We ran DFT-r2SCAN on AuSbSe (Pm) and found that its bare Drude plasma energy is 5.10 eV, its minimum unscreened ħω_p over polarizations is 2.14 eV, its ħω of the lowest plasmon is 15.54 eV, its localized surface plasmon resonance quality factor −ε1/ε2 at 633 nm is 0.11, its solar absorptivity of the opaque material is 37 % and its T_vis of a 10 nm film is 23 %.
We ran r2SCAN+U shifted to the HSE06 gap on SrCa7Mn6Al2O20 (P1) and found that its refractive index n for 589 nm light polarised almost normal to the a–b plane is 2.09, its index of refraction at 5° to the b-axis for a wavelength of 589 nm is 2.18 and its real part of the refractive index for E ∥ a at 589 nm is 2.28.
We ran DFT-r2SCAN on Nb12IrAu3 (Pmmm) and found that its interband part of Im ε(ω) at a photon energy of 3 eV is 17 and its interband part of Im ε(ω) at a photon energy of 5 eV is 9.5.
When Pr5CuBi3 (P63/mcm) is calculated with r2SCAN+rVV10, the local magnetic moment on Cu excluding 4f moments is 0.07 μB.
When Ho3Pt4 (R-3) is calculated with DFT-r2SCAN, the Fermi-level DOS projected onto Ho 5d orbitals (per eV per Ho atom) is 0.37 and the Fermi-level DOS projected onto Pt 5d orbitals (per eV per Pt atom) is 0.11.
When SrAgO2 (P4/mmm) (uniaxial [001] strain of +0.8%) is calculated with DFT-r2SCAN, the volume is 15 Å^3/atom.
When Fe2CoPtNi2 (P4mm) (-2.4% biaxial strain in the (110) plane) is calculated with PBEsol+SOC, the calculated electronic band gap is 0.0 eV.
We ran DFT-PBEsol on RbKCaSnO4 (P2/m) (+1.5% biaxial strain in the (001) plane) and found that its frequency of the lowest Γ-point optical mode (negative values denote imaginary frequencies) is 68.72 cm⁻¹, its direction-averaged optical dielectric constant is 3.769 and its static refractive index n(0) averaged over directions is 1.942.
We ran r2SCAN+U on Cs2CoP4O12 (P21/c) and found that its energy above the ground-state hull is 0.0 meV atom⁻¹ and its crystallographic density Dx is 3.41 g/cm3.
When Sc3Sb2 (R-3m) (cell parameters taken from Sc3Bi2) is calculated with HISS, the calculated electronic band gap is 0.0 eV.
We ran DFT-r2SCAN on ThRuAsN (P4/nmm) and found that its plasma frequency ωp is 2.60 eV, its vF,rms is 4.30 ×10⁵ m/s, its product of resistivity and mean free path is 34.4 ×10⁻¹⁶ Ω m², its lowest Drude plasma frequency is 0.63 eV, its max. plasma freq. is 3.16 eV and its best-axis ρλ is 23.8 ×10⁻¹⁶ Ω m².
When TiNbMo2 (P4/mmm) is calculated with DFT-r2SCAN, the CIELAB lightness is 79, the redness (a*) is 1, the CIE b* is 1 and the metric chroma C*ab is 1.
When GaIrO4 (P21/c) is calculated with DFT-r2SCAN, the average Bader volume per Ga atom is 7.0 Å³, the average Bader volume per Ir atom is 11.2 Å³ and the average Bader volume per O atom is 11.0 Å³.
We ran r2SCAN's bands fitted to HSE06's (with spin-orbit coupling) on NaTlO2 (R-3m) (temperature: 600, bands: hse06, doping: 21) and found that its band gap Eg used in the calculation (HSE06 including spin–orbit interaction, overlap counted as negative) is 1.80 eV.
We ran DFT-HSE06 on Mg2MnCl6 (C2/m) (spins ferromagnetic) and found that its calculated electronic band gap is 4.9 eV.
When free carriers (electrons) in ordered AgTe0.5S0.5 (Cmc21) is calculated with r2SCAN+SOC (remark: The undoped crystal's own electrons and holes change the coefficient by 10 μV/K or more up to 10²⁰ per cm³ at 300 K, up to 10²¹ at 600 K and up to 10²¹ at 900 K, and the second set's often at heavier doping and lower temperature too. Those values hang on the overlap, and on giving electrons and holes the same relaxation time. r2SCAN can close a real gap. HSE06 gives these bands no gap), the Seebeck coefficient at 600 K and a carrier concentration of 1e+18 cm⁻³ is -30 uV/K, the Seebeck coefficient at 600 K and a carrier concentration of 1e+19 cm⁻³ is -30 uV/K, the Seebeck coefficient at 600 K and a carrier concentration of 1e+20 cm⁻³ is -31 uV/K and the Seebeck coefficient at 600 K and a carrier concentration of 1e+21 cm⁻³ is -32 uV/K.